compound & symmetry & case & method & result \\
\hline
AlIn$_2$BAs$_4$ & No. 38 & - & HISS & calculated bandgap 0.50 eV \\
AgBSe$_2$ & No. 2 & - & r²SCAN+rVV10 & B–Se nearest-neighbor distance 1.94 Å; Ag–Se nearest-neighbor distance 2.51 Å; Ag–B nearest-neighbor distance 2.53 Å \\
Ho1 Rh2 Si2 & I4/mmm & - & r²SCAN & single-crystal elastic constant C11 278 GPa; single-crystal elastic constant C12 138 GPa; single-crystal elastic constant C13 102 GPa; single-crystal elastic constant C33 284 GPa; single-crystal elastic constant C44 96.6 GPa; single-crystal elastic constant C66 136 GPa \\
Na4CuAuAs2 & C2/m & - & r²SCAN & hull distance 0.0 meV per atom; cohesive energy 2.71 eV/atom; D$_{calc}$ 4.87 g/cm3; formation energy with SOC -0.539 eV/atom \\
VSnPtS6 & Cm & - & PBEsol+DMFT & max. long-lived d moment (PM state) 1.170 μ_B; largest unscreened (instantaneous) d-shell local moment 1.969 μ_B \\
K$_4$P$_2$S$_6$·4H$_2$O & No. 14 & - & r²SCAN & one-dimensional r.m.s. amplitude of vibration of potassium atoms at 0 K 0.069 Å; one-dimensional r.m.s. amplitude of vibration of hydrogen atoms at 0 K 0.150 Å; one-dimensional r.m.s. amplitude of vibration of phosphorus atoms at 0 K 0.051 Å; one-dimensional r.m.s. amplitude of vibration of oxygen atoms at 0 K 0.083 Å; one-dimensional r.m.s. amplitude of vibration of sulfur atoms at 0 K 0.063 Å \\
Bi2Se & P-3m1 & - & vdW-DF3-opt1 & calculated bandgap 0.00 eV \\
Rh$_6$MnTi & No. 123 & - & r²SCAN & average Bader volume per Ti atom 8.8 Å3; average Bader volume per Mn atom 9.9 Å3; average Bader volume per Rh atom 15.4 Å3 \\
AuNb$_4$C$_2$S & No. 187 & - & r²SCAN & Nb–C nearest-neighbor distance 2.17 Å; Nb–S nearest-neighbor distance 2.58 Å; Nb–Au nearest-neighbor distance 2.90 Å \\
C$_{10}$H$_9$ClN$_4$OS & No. 2 & - & r²SCAN+rVV10 shifted to the HSE06 gap & RI (long-wavelength limit) 1.87; high-frequency dielectric constant 3.50; refractive index n (λ = 589 nm) 1.94; long-wavelength birefringence 0.315; birefringence at 589 nm 0.373; Abbe coefficient 17 \\
Cu$_4$PtNb & No. 216 & (001) in-plane biaxial strain of +1.2% & PET-MAD-S 1.6 (machine-learned potential) & volume per atom 13.0 Å3/atom \\
Cu$_3$PtTi$_4$ & No. 25 & - & GGA-PBEsol & calculated bandgap 0.00 eV \\